Calculated properties

| formula | symmetry | method | remark | result |
|---|---|---|---|---|
| Bi2O2(C4O4) | C2/m | r2SCAN+rVV10 | - | unit cell volume (24 atoms) 325.0 Å³ |
| PdIn$_2$ | I4/mcm | HSE12s | - | unit cell volume (12 atoms) 247.2 Å³ |
| Pd$_2$AuIn | P4/mmm | AM05 | - | unit cell volume 64.73 Å³; number of formula units Z 1 |
| Mg2RhCuO6 | R3 | PET-OMat-S (machine-learned potential) | - | unit cell volume (hexagonal axes) 310.4 Å³; number of atoms in the cell 30; volume per atom 10.35 Å³ |
| ZnSe$_2$ (zinc diselenide) | Fm$\bar{3}$m | DFT-PBEsol | - | unit cell volume 248.4 Å³; number of formula units Z 4 |
| TiNiZnIn | F$\bar{4}$3m | DFT (r2SCAN) | - | unit cell volume (16 atoms) 240.3 Å³; volume per atom 15.02 Å³ |
| Ru2P | Fm-3m | DFT-PBE | - | unit cell volume (Z = 4) 170.4 Å³ |
| LiNi$_2$IO$_6$ | R3 | DFT (r2SCAN) | - | unit cell volume (hexagonal axes, 30 atoms) 311.4 Å³; volume per atom 10.38 Å³ |
| β-bismuth oxide | - | r2SCAN+rVV10 | - | unit cell volume (Z = 4) 334.4 Å³; volume per atom 16.72 Å³ |
| hexagonal close-packed sodium | - | DFT-PBE | - | unit cell volume 72.70 Å³; number of atoms in the cell 2; volume per atom 36.35 Å³ |
| SrCaPb2O6 | Pmn21 | DFT (r2SCAN) | - | unit cell volume 284.8 Å³; number of formula units Z 2 |
| Li$_3$Y$_2$NpS$_6$ | C2/m | DFT (r2SCAN) | - | unit cell volume 501.1 Å³; number of atoms in the cell 24; volume per atom 20.88 Å³ |
| C$_{14}$H$_{12}$O$_8$S$_4$ | P$\bar{1}$ | PET-OMat-S+D3(BJ) (machine-learned potential) | - | unit cell volume (Z = 1) 425.1 Å³ |
| Ba$_3$Fe$_2$TeO$_9$ | P6$_3$mc | r2SCAN+U | - | unit cell volume 412.8 Å³; number of formula units Z 2; volume per atom 13.76 Å³ |
| TiMo$_2$Pt$_2$Al$_3$ | P4mm | DFT (r2SCAN) | - | unit cell volume 120.8 Å³; number of formula units Z 1 |
| Ba$_3$P$_2$O$_2$S$_6$ | P$\bar{3}$m1 | r2SCAN+rVV10 | - | unit cell volume (Z = 1) 314.0 Å³ |
| Cu2CdSiSeTe3 | Cm | HISS | - | unit cell volume 424.2 Å³; number of atoms in the cell 16; volume per atom 26.51 Å³ |
| CoPdAs | F$\bar{4}$3m | r2SCAN+rVV10 | doubtful: a missing or small moment may come from starting with too little spin, or none | unit cell volume 175.2 Å³; number of atoms in the cell 12; volume per atom 14.60 Å³ |
| Mg$_4$Te$_3$Se | P$\bar{4}$m2 | r2SCAN+rVV10 | - | unit cell volume (8 atoms) 251.1 Å³; volume per atom 31.39 Å³ |
| Gd$_5$Fe$_2$B$_6$ | R$\bar{3}$m | PBE+U | - | unit cell volume (hexagonal axes, Z = 3) 604.9 Å³ |
| RhSbAs | P2$_1$/c | DFT (r2SCAN) | - | unit cell volume 236.8 Å³; number of atoms in the cell 12; volume per atom 19.73 Å³ |
| LaLu$_3$O$_6$ | Pmn2$_1$ | DFT-PBEsol | - | unit cell volume (20 atoms) 254.3 Å³ |
| La$_4$Ti$_2$W$_7$O$_{27}$ | P321 | DFT (r2SCAN) | - | unit cell volume 1053 Å³; number of atoms in the cell 80 |
| AgAlTe2 | I-42d | rVV10 | - | unit cell volume 508.8 Å³; number of formula units Z 4; volume per atom 31.80 Å³ |
| SnGe2Pb2 | Imm2 | SevenNet-0 (machine-learned potential) | doubtful: it relaxed to a cell whose proportions differ from the given one's by over 8% | unit cell volume (20 atoms) 678.3 Å³ |
| MgCdSSe | R3m | hybrid DFT (HSE06) | - | unit cell volume (hexagonal axes, 12 atoms) 309.2 Å³; volume per atom 25.76 Å³ |
| SrMgIn$_2$ | Cmcm | DFT (r2SCAN) | - | unit cell volume 452.3 Å³; number of atoms in the cell 16; volume per atom 28.27 Å³ |
| Cd$_5$HgS$_6$ | P3m1 | DFT (LDA) | - | unit cell volume (Z = 1) 293.9 Å³ |
| Au$_2$CuSn$_3$ | R$\bar{3}$c | PET-OMAD-S (machine-learned potential) | - | unit cell volume (hexagonal axes) 762.4 Å³; number of atoms in the cell 36 |
| CoPt$_2$ | I4$_1$/amd | DFT (r2SCAN) | - | unit cell volume (Z = 8) 340.3 Å³ |
| Sr$_2$AlVO$_6$ | Fm$\bar{3}$m | PET-MAD-S 1.6 (machine-learned potential) | - | unit cell volume (Z = 4) 437.1 Å³ |
| Cu$_2$GaAlOSe$_3$ | P1 | DFT (LDA) | - | unit cell volume (8 atoms) 142.9 Å³; volume per atom 17.86 Å³ |